{"formula": "LiBi(1 1 0) surface", "sg": "P4/mmm", "case": "7.1 Å thin film", "xc": "GGA-PBEsol", "surface energy [J/m2]": 0.49}